First-principles data

crystal & space group & method & remark & result \\
\hline
Ni5O6 & Cm & r2SCAN+U+rVV10 & - & total magnetic moment 0.00 μB/formula unit \\
PdPtBe4 & F-43m & DFT-r2SCAN & - & magnetic moment per formula unit 0.00 μB \\
CaMg6Ga2 & C2/m & DFT-r2SCAN & - & magnetic moment per formula unit 0.00 μB \\
La8FeGa3V4O24 & P-1 & DFT-HSE06 & - & magnetic moment per formula unit 3.00 μB \\
YNpSb2 & P4/mmm & HISS & another spin order may be lower & net moment per formula unit 3.97 μB \\
Ra3U4O12 & C2/m & r2SCAN+U & - & magnetic moment 0.00 μB per formula unit \\
K3Au3Bi2 & R-3m & r2SCAN+rVV10 & - & magnetic moment 0.00 μB per formula unit \\
Mn2B (dimanganese boride) & P-1 & DFT-r2SCAN & the magnetic order is undecided & total spin moment 1.39 μB/formula unit \\
LiFeZnP2 & Pccm & DFT-r2SCAN & - & magnetic moment per formula unit 0.00 μB \\
Co7Au & Fm-3m & BEEF-vdW & another spin order may be lower & net moment 12.05 μB/formula unit \\
LiNd5S8 & I-4 & DFT-r2SCAN & 4f moments left out & total magnetic moment 0.00 μB/formula unit \\
(SF3)(BF4) (trifluorosulfonium tetrafluoroborate) & I-42m & HSE06+D3 & - & net moment per formula unit 0.00 μB \\
Nb5Ge3 & I4/mcm & r2SCAN+rVV10 & - & magnetic moment 0.00 μB per formula unit \\
RaAsS3 & C2/m & r2SCAN+rVV10 & - & net magnetic moment 0.00 μB/formula unit \\
SnI2 & Pnma & r2SCAN+rVV10 & - & net magnetic moment 0.00 μB per formula unit \\
BaCu2Se2 & I4/mmm & DFT-r2SCAN & - & net moment 0.00 μB per formula unit \\